First-principles data

* L12 Pt3Ag (space group Pm-3m), +2.25% uniaxial strain along [111], other dimensions held: r2SCAN mean nearest-neighbour distance 2.809 Å, minimum first-shell distance around Ag 2.809 Å, d_max from Ag to its first coordination shell 2.851 Å